{"formula": "ThRhSi", "sg": "P-6m2", "xc": "r²SCAN", "density [g/cm^3]": 9.80, "E_hull (compound itself excluded from the hull) [meV atom⁻¹]": 54, "cohesive energy of the solid [eV atom⁻¹]": 6.36, "density of states at the Fermi level [per eV per atom]": 0.91}